DFT results

Q: What does r2SCAN+rVV10 give for intermetallic IrRhCoAl3 (#99)?
A: The magnetization M is 0.1 μ_B/atom.

Task: estimate the r2SCAN result for Sc5TiN6 (C2/m).
Answer: volume-normalised absorption cross-section of a small spherical particle in water over 400–700 nm 6.2 μm²/μm³ and volume-normalised absorption cross-section of a small spherical particle in water over 700–1350 nm 20 μm²/μm³